At the the study of doping limits (r2SCAN, against HSE06's band edges) level, Cu2GeTeS2 [Cc] shows an E$_{pin}$(p-type) − E$_{VBM}$ of -0.40 eV, an n-type dopability limit below the conduction-band minimum (CBM) of -0.04 eV and a max(n-type doping limit below CBM, p-type doping limit above VBM) of -0.04 eV. At the the study of doping limits (r2SCAN+rVV10, against HSE06's band edges) level, Li2InGaSi2Te2Se6 [P1] shows an E$_{pin}$(p-type) − E$_{VBM}$ of 0.87 eV, an n-type dopability limit below the conduction-band minimum (CBM) of 1.19 eV and a lower of the n-type and p-type doping limits of 0.87 eV. According to the study of doping limits (r2SCAN+rVV10, against HSE06's band edges), WSiP$_3$ [R3m] has an E$_{pin}$(p-type) − E$_{VBM}$ of -0.70 eV and an n-type dopability limit below the conduction-band minimum (CBM) of -0.77 eV. At the the study of doping limits (r2SCAN+rVV10, against HSE06's band edges) level, RuGa$_3$ [P4$_2$/mnm] shows an E$_{pin}$(p-type) − E$_{VBM}$ of -0.02 eV and an n-type dopability limit below the conduction-band minimum (CBM) of -0.54 eV.